According to HSE06 hybrid DFT, Cr<sub>Cd</sub> in BeCdSi<sub>2</sub>P<sub>4</sub> (No. 82) has an E(0/+1) - E<sub>VBM</sub> of 0.46 eV, an E<sub>CBM</sub> - E(0/+1) of 1.60 eV, an E(-1/0) - E<sub>VBM</sub> of 1.41 eV and an E<sub>CBM</sub> - E(-1/0) of 0.65 eV.
At the r2SCAN meta-GGA level, V<sub>3</sub>WSi<sub>2</sub>C<sub>2</sub> (No. 156) (lattice parameters set to V<sub>3</sub>WAl<sub>2</sub>C<sub>2</sub> values) shows a ρ<sub>ab</sub> (phonon-limited, 300 K) of 54.92 μΩ cm, an electron-phonon coupling constant λ of 1.255 and an electron mean free path λ (300 K) of 1.527 nm.
At the r2SCAN with HSE06 band edges level, a Sm substitutional on Al in krieselite (Al₂GeO₄F₂) shows a number of unpaired spins in the +1 charge state (4f electrons not counted) of 1, a number of unpaired spins in the 0 charge state (4f electrons not counted) of 0.00 and a number of unpaired spins in the -2 charge state (4f electrons not counted) of 0.00.
At the r2SCAN meta-GGA level, K2Cu2PaS4 (C2/m) shows an electron effective mass m* of 3.00 mₑ.
At the SevenNet-l3i5 (machine-learned potential) level, Ru<sub>2</sub>Hf<sub>2</sub>C<sub>3</sub> (No. 12) (+2.25% [001] uniaxial strain) shows a strain energy of 2.642 meV/atom and a uniaxial tensile stress (negative in compression) of 2.895 GPa.
According to r2SCAN+rVV10, ordered Hg<sub>0.8</sub>Zn<sub>0.2</sub>Se (No. 160) (remark: without spin-orbit coupling) has a computed band gap of 0.00 eV.
According to r2SCAN meta-GGA, Ba2MgIn3Sn4 (P-4m2) has an imaginary part of the interband dielectric function at 3 eV of 16 and an imaginary part of the interband dielectric function at 5 eV of 4.7.
According to r2SCAN-L, Mg2Zn2STe3 (Pmm2) has an electron effective mass m* of 0.20 mₑ.